First-principles data

We ran HSE06 on rhombohedral Mg4SSe2Te (R3m) and found that its atomic volume is 27.1 Å³/atom.